DFT results

formula  theory  remark  vibrational entropy at 300 K [k_B per atom]  zero-point energy [meV/atom]
non-crystalline (Si0.95Zr0.05)O2  r2SCAN+rVV10  a learned potential made the glass  1.71  103
non-crystalline Hf21.4La18.3O40.4N19.9  r2SCAN+rVV10  a learned potential made the glass  2.87  58.6
non-crystalline AgSe9  r2SCAN+rVV10  a learned potential made the glass  5.46  22.8
amorphous cobalt-gallium-boron (85 at.% Co, 5 at.% Ga and 10 at.% B)  r2SCAN  a learned potential made the glass; some cells are partly ordered  3.36  41.7
amorphous iron-nickel-molybdenum-silicon-boron (68 at.% Fe, 12 at.% Ni, 2 at.% Mo, 2 at.% Si and 16 at.% B)  r2SCAN  a learned potential made the glass  3.13  46.3
non-crystalline germanium-antimony-tellurium-sulfur (35 at.% Ge, 24 at.% Sb, 29 at.% Te and 12 at.% S)  r2SCAN+rVV10  a learned potential made the glass  5.18  24.0
non-crystalline tantalum-boron-nitrogen (50 at.% Ta, 22 at.% B and 28 at.% N)  r2SCAN  a learned potential made the glass  2.74  63.9
non-crystalline IGZO (In:Ga:Zn = 63:27:10)  r2SCAN+rVV10  a learned potential made the glass  2.61  62.7
non-crystalline silver-antimony-selenium-sulfur (20 at.% Ag, 23 at.% Sb, 7 at.% Se and 50 at.% S)  r2SCAN+rVV10  a learned potential made the glass  4.77  29.6
non-crystalline Ge2As3Sb2Te3  r2SCAN+rVV10  a learned potential made the glass  5.24  23.2
amorphous iron-niobium-boron (66 at.% Fe, 20 at.% Nb and 14 at.% B)  r2SCAN  a learned potential made the glass  3.34  43.2
amorphous zirconium-tantalum (66 at.% Zr and 34 at.% Ta)  r2SCAN  a learned potential made the glass; some cells are partly ordered  4.97  22.8
amorphous In46Ga37Sn17 oxide  r2SCAN+rVV10  a learned potential made the glass  2.51  65.7
non-crystalline Ta-Ti-Si-O (cation ratio Ta:Ti:Si = 73:17:10)  r2SCAN+rVV10  a learned potential made the glass  2.31  75.4
non-crystalline Sn-Ga-O (cation ratio Sn:Ga = 69:31)  r2SCAN+rVV10  a learned potential made the glass  2.32  69.8
non-crystalline molybdenum-tungsten-silicon-boron (31 at.% Mo, 19 at.% W, 10 at.% Si and 40 at.% B)  r2SCAN  a learned potential made the glass  2.61  63.0